compound; symmetry; method; unit cell volume (Z = 1) [Å³]
trigonal AuCo3In4; P3m1, no. 156; DFT-PBEsol; 140.5